DFT results

rhombohedral Sc$_2$MgZn$_{16}$ [R3m, no. 160] by r2SCAN -> λ$_{dip}$ (reflectance) 630 nm, minimum reflectance of the dip 58 %
orthorhombic CaTaNb$_2$O$_8$ [Cmmm, no. 65] by r2SCAN -> λ$_{dip}$ (reflectance) 650 nm, minimum reflectance of the dip 12 %
Y6SbAs2Se3 [C2/m] by r²SCAN+rVV10 -> λ$_{dip}$ (reflectance) 720 nm, minimum reflectance of the dip 8 %
hexagonal LiCu$_2$Sn [P6$_3$/mmc, no. 194] by r2SCAN -> λ$_{dip}$ (reflectance) 580 nm, minimum reflectance of the dip 33 %
inverse perovskite Tm$_3$InN by r2SCAN -> λ$_{dip}$ (reflectance) 440 nm, minimum reflectance of the dip 46 %
GaHfSe [P4/nmm] by r2SCAN -> λ$_{dip}$ (reflectance) 510 nm, minimum reflectance of the dip 33 %
monoclinic Ba$_2$LaYS$_4$ [P2/m, no. 10] by r²SCAN+rVV10 -> λ$_{dip}$ (reflectance) 510 nm, minimum reflectance of the dip 4 %
Nb2Ru5AlSi2 [P4/mbm] by r2SCAN -> λ$_{dip}$ (reflectance) 550 nm, minimum reflectance of the dip 49 %
tetragonal BaPd$_2$GaSn [P4/nmm, no. 129] by r2SCAN -> λ$_{dip}$ (reflectance) 670 nm, minimum reflectance of the dip 67 %
trigonal Cs$_3$Pb$_2$Cl$_9$ [P$\bar{3}$m1, no. 164] by r²SCAN+rVV10 -> λ$_{dip}$ (reflectance) 520 nm, minimum reflectance of the dip 7 %
Sc2Pd2Ag [C2/c] by r2SCAN -> λ$_{dip}$ (reflectance) 430 nm, minimum reflectance of the dip 39 %
monoclinic Zn$_3$Al [C2/m, no. 12] by r2SCAN -> λ$_{dip}$ (reflectance) 520 nm, minimum reflectance of the dip 72 %